Simulation summary

Within r²SCAN+rVV10, Rb2Ag2TiSe4 (space group C222) is found to have a unit cell volume of 509.4 Å³ and a number of formula units Z of 2. B2 RhAl (space group Pm-3m) was studied in SCAN, where its volume of the unit cell equals 26.17 Å³, its number of formula units Z equals 1 and its volume per atom equals 13.08 Å³. Within r2SCAN, HfVSi (space group Pnma) is found to have a cell volume (12 atoms) of 190.0 Å³. Within rev-vdW-DF2, Ge2BiSb3Te8 (space group Pm) is found to have a volume of the conventional unit cell (14 atoms) of 441.7 Å³. rhombohedral barium metatitanate (space group R3m) was studied in PET-OMat-S (machine-learned potential), where its volume of the unit cell (hexagonal axes, Z = 3) equals 203.5 Å³. Within r2SCAN, Li3AuSe2 (space group R-3c) is found to have a cell volume (hexagonal axes) of 706.3 Å³, a number of formula units Z of 6 and a volume per atom of 19.62 Å³. Within PBEsol, RbSc3Bi2Te2 (space group R-3m) is found to have a conventional cell volume (hexagonal axes) of 709.4 Å³ and a number of formula units Z of 3. Within HSE06, CaIn4Sb2 (space group R-3m) is found to have a conventional cell volume (hexagonal axes) of 590.9 Å³ and a number of atoms in the cell of 21. Within r²SCAN+rVV10, ThCu5Sb3 (space group P21/m) is found to have a cell volume V of 339.8 Å³, a number of atoms in the cell of 18 and a volume per atom of 18.88 Å³. Within r2SCAN, VWGe4 (space group C2/m) is found to have a unit cell volume of 177.2 Å³ and a number of formula units Z of 2. Within r2SCAN, PbGeO3 (lead metagermanate) (space group R-3) is found to have a cell volume (hexagonal axes) of 1837 Å³, a number of formula units Z of 18 and a volume per atom of 20.41 Å³. BaSrSc2F10 (space group C2) was studied in r2SCAN, where its cell volume equals 506.5 Å³ and its number of formula units Z equals 2.